{"formula": "IrCuBe2", "sg": "P4/mmm", "xc": "r²SCAN", "mass density [g/cc]": 11.12, "atomization energy per atom [eV/atom]": 5.11, "density of states at the Fermi energy [per eV per atom]": 0.236}
{"formula": "cubic HgGa3", "sg": "Pm-3m", "xc": "r2SCAN+rVV10", "mean atomic volume [Å³ per atom]": 19}